Computed values

r2SCAN+U run on Mg3Mn2O8 (Cmce) finished: field gradient Vzz (Mn) = -0.55 ×10²¹ V/m², field gradient's asymmetry (Mn) = 0.62, quadrupole coupling size (Mn) = 4.40 MHz, highest NQR line (Mn) = 1.24 MHz
r2SCAN+rVV10 run on AgBiSnSe4 (Imma) finished: field gradient Vzz (Ag) = 3.17 ×10²¹ V/m², field gradient's asymmetry (Ag) = 0.45, field gradient Vzz (Bi) = 3.74 ×10²¹ V/m², field gradient's asymmetry (Bi) = 0.86, quadrupole coupling size (Bi) = 38.1 MHz, highest NQR line (Bi) = 5.96 MHz